Simulation summary

r2SCAN+rVV10 with HSE06 band edges gives Fm-3m SnTe(100) on Pnma BaSi2O5(100), fit 2 a valence-band offset (SnTe minus BaSi₂O₅) of 4.19 eV and a conduction-band offset (SnTe minus BaSi₂O₅) of -2.24 eV. r²SCAN gives Ca₂MgWN₄ (space group Pmn2₁) an energy above the convex hull of 35 meV/atom, an atomization energy per atom of 5.30 eV/atom, a theoretical density of 4.64 g/cc and a formation energy per atom including spin-orbit coupling of -1.169 eV/atom.